[LDA] rock salt LaN in Fm-3m, cubic, +2.4% strain along the [001] axis, no transverse cell relaxation: theoretical band gap = 0.00 eV
[rev-vdW-DF2] graphite (C) in P6_3/mmc, hexagonal, 2D slab, thickness of 3 layers: cleavage energy = 0.39 J/m2